- cobalt nickel chromium sulfide (CoNiCr₄S₈) (I4̄m2, no. 119), neutral Li interstitial, 28-atom simulation cell: DFT (PBEsol) (remark: doubtful) largest shift of a host atom 0.171 Å
- Nb4Au (Fmmm), -2.4% uniaxial strain along [001]: DFT (r2SCAN) longest distance from Au to its first shell of neighbours 3.472 Å, mean transverse strain 1.022 %